Computed values

[PBEsol + spin-orbit coupling] maslovite (BiPtTe): Drude plasma energy = 3.7 eV, v_F,rms = 0.50 ×10⁶ m/s, density of states at the Fermi level for both spins = 0.51 per eV per atom, electron–phonon mass-enhancement parameter λ = 0.59, λ_tr = 0.56, λ_tr-weighted median phonon energy = 7.5 meV
[DFT (r2SCAN)] Sr2Mg3Pd2 [C2/m]: Drude plasma energy = 4.2 eV, v_F,rms = 0.57 ×10⁶ m/s, density of states at the Fermi level for both spins = 0.53 per eV per atom, electron–phonon mass-enhancement parameter λ = 0.27, λ_tr = 0.26, λ_tr-weighted median phonon energy = 11 meV
[DFT (r2SCAN)] lanthanum hexaboride [Pm-3m, No. 221]: Drude plasma energy = 5.5 eV, v_F,rms = 1.02 ×10⁶ m/s, Allen–Dynes logarithmically averaged phonon energy = 30 meV, λ-weighted rms phonon frequency √⟨ω²⟩ = 60 meV, electron-phonon coupling constant λ times mean square phonon energy = 820 meV², phonon energy at 50% of the integrated e-ph coupling strength λ = 14 meV [measured: plasma energy 4.3 eV (single crystal, conduction electrons, interband contribution separated, reflectivity)]
[DFT (r2SCAN)] TiMo4 [R-3m, No. 166]: Drude plasma energy = 5.7 eV, v_F,rms = 0.66 ×10⁶ m/s, Allen–Dynes logarithmically averaged phonon energy = 23 meV, λ-weighted rms phonon frequency √⟨ω²⟩ = 26 meV, electron-phonon coupling constant λ times mean square phonon energy = 150 meV², phonon energy at 50% of the integrated e-ph coupling strength λ = 25 meV
[DFT (r2SCAN)] LiNb2O5 [Cmcm, No. 63]: Drude plasma energy = 1.9 eV, v_F,rms = 0.35 ×10⁶ m/s, density of states at the Fermi level for both spins = 0.14 per eV per atom, electron–phonon mass-enhancement parameter λ = 0.24, λ_tr = 0.29, λ_tr-weighted median phonon energy = 37 meV
[DFT (r2SCAN)] Zr3RhIrIn3 [P-6]: plasma energy ħω_p along a = 2.4 eV, Drude plasma energy ħω_p in the c direction = 4.9 eV
[DFT (r2SCAN)] LaCu4P3 [P4/nmm, No. 129]: Drude plasma energy = 3.0 eV, v_F,rms = 0.59 ×10⁶ m/s, density of states at the Fermi level for both spins = 0.15 per eV per atom, electron–phonon mass-enhancement parameter λ = 0.24, λ_tr = 0.26, λ_tr-weighted median phonon energy = 16 meV
[PBEsol + spin-orbit coupling] HfAu3 [Pmmn, No. 59]: Drude plasma energy = 4.4 eV, v_F,rms = 0.58 ×10⁶ m/s, density of states at the Fermi level for both spins = 0.39 per eV per atom, electron–phonon mass-enhancement parameter λ = 0.36, λ_tr = 0.38, λ_tr-weighted median phonon energy = 9.2 meV
[DFT (r2SCAN)] CaYS2 [R-3m, No. 166]: Drude plasma energy = 4.7 eV, v_F,rms = 0.75 ×10⁶ m/s, Allen–Dynes logarithmically averaged phonon energy = 20 meV, λ-weighted rms phonon frequency √⟨ω²⟩ = 23 meV, electron-phonon coupling constant λ times mean square phonon energy = 170 meV², phonon energy at 50% of the integrated e-ph coupling strength λ = 19 meV
[DFT (r2SCAN)] YNiIn [P-62m, No. 189]: Drude plasma energy = 3.8 eV, v_F,rms = 0.34 ×10⁶ m/s, Allen–Dynes logarithmically averaged phonon energy = 13 meV, λ-weighted rms phonon frequency √⟨ω²⟩ = 15 meV, electron-phonon coupling constant λ times mean square phonon energy = 130 meV², phonon energy at 50% of the integrated e-ph coupling strength λ = 15 meV
[DFT (r2SCAN)] lithium superoxide [Immm, No. 71]: Drude plasma energy = 3.4 eV, v_F,rms = 0.35 ×10⁶ m/s, density of states at the Fermi level for both spins = 0.33 per eV per atom, electron–phonon mass-enhancement parameter λ = 0.61, λ_tr = 0.79, λ_tr-weighted median phonon energy = 19 meV
[DFT (r2SCAN)] ScNi2Si2 [I4/mmm]: plasma energy ħω_p along a = 4.5 eV, Drude plasma energy ħω_p in the c direction = 6.3 eV